Calculated properties

SiCoGe (Pnma) by PET-OMat-S (machine-learned potential) -> cell volume (Z = 4) 173.5 Å³
Ca5Zn4 (No. 12) by r2SCAN -> cell volume (18 atoms) 499.0 Å³
WTa (Cmme) by r2SCAN -> cell volume 135.2 Å³, number of formula units Z 4
Cd2In2O5 (No. 160) by MACE-MPA-0 (machine-learned potential) -> cell volume (hexagonal axes, Z = 3) 414.2 Å³, volume per atom 15.34 Å³
MnPd (No. 123) by HSE06 (remark: not the ground state) -> cell volume 31.27 Å³, number of atoms in the cell 2
Hf2Zr3SSe9 (No. 8) by PET-MAD-S 1.6+D3(BJ) (machine-learned potential) -> cell volume 749.9 Å³, number of formula units Z 2, volume per atom 25.00 Å³
ZnAlSbTe (No. 25) by r²SCAN+rVV10 -> cell volume (4 atoms) 114.8 Å³, volume per atom 28.71 Å³
Ag2SiSe3 (No. 14) by PBEsol -> cell volume 558.0 Å³, number of formula units Z 4
ZrBr2 (No. 194) by r²SCAN+rVV10 -> cell volume 149.2 Å³, number of formula units Z 2
Ti4ON3 (No. 166) by r2SCAN -> cell volume (hexagonal axes, Z = 3) 229.9 Å³, volume per atom 9.580 Å³
InIrSe3 (No. 12) by r2SCAN -> cell volume (20 atoms) 463.8 Å³
MoRu2Ir2Al4 (P3m1) by r2SCAN -> cell volume (9 atoms) 151.6 Å³
Ni4N (Pm-3m) by SevenNet-0 (machine-learned potential) -> cell volume 51.15 Å³, number of atoms in the cell 5
NaAuF2 (No. 166) by AM05 -> cell volume (hexagonal axes) 183.1 Å³, number of formula units Z 3
LiSnBi (No. 216) by optB88-vdW -> cell volume (12 atoms) 387.4 Å³
Ru3Si (No. 225) by SCAN+rVV10 -> cell volume (Z = 4) 212.6 Å³